First-principles data

rock-salt MgS (Fm-3m); GW (G₀W₀@PBE); calculated VBM–CBM gap: 4.25 eV